DFT results

crystal  symmetry  theory  result
Rb3Tm2Cu4Br13  Pn-3  r²SCAN+rVV10  quadrupole coupling size (Cu) 0.356 MHz; highest NQR line (Cu) 0.178 MHz
SrMnRhGe2  I-4m2  r2SCAN meta-GGA  quadrupole coupling size (Ge) 43.0 MHz; highest NQR line (Ge) 6.97 MHz
CaMn2O4  Cmcm  r²SCAN+U  quadrupole coupling size (Mn) 7.66 MHz; highest NQR line (Mn) 2.28 MHz
V2CoPd  P4/mmm  r2SCAN meta-GGA  quadrupole coupling size (Co) 14.8 MHz; highest NQR line (Co) 2.83 MHz; field gradient Vzz (Pd) 3.94 ×10²¹ V/m²; field gradient's asymmetry (Pd) 0.13; quadrupole coupling size (Pd) 62.8 MHz; highest NQR line (Pd) 18.8 MHz
HfOSe  P213  r2SCAN meta-GGA  quadrupole coupling size (O) 2.00 MHz; highest NQR line (O) 0.600 MHz; field gradient Vzz (Se) -4.77 ×10²¹ V/m²; field gradient's asymmetry (Se) 0.00
HfRu2RhB  P4/mmm  r2SCAN meta-GGA  quadrupole coupling size (Ru) 69.6 MHz; highest NQR line (Ru) 18.4 MHz; field gradient Vzz (Rh) -2.79 ×10²¹ V/m²; field gradient's asymmetry (Rh) 0.00; field gradient Vzz (B) 0.13 ×10²¹ V/m²; field gradient's asymmetry (B) 0.00
RbLaMgCl6  P-31c  r²SCAN+rVV10  quadrupole coupling size (La) 27.6 MHz; highest NQR line (La) 5.92 MHz; field gradient Vzz (Mg) -0.146 ×10²¹ V/m²; field gradient's asymmetry (Mg) 0.00; quadrupole coupling size (Mg) 0.702 MHz; highest NQR line (Mg) 0.211 MHz
ZrCuZn  P-6m2  r2SCAN meta-GGA  quadrupole coupling size (Cu) 20.7 MHz; highest NQR line (Cu) 10.3 MHz; field gradient Vzz (Zn) 7.18 ×10²¹ V/m²; field gradient's asymmetry (Zn) 0.00; quadrupole coupling size (Zn) 21.2 MHz; highest NQR line (Zn) 6.36 MHz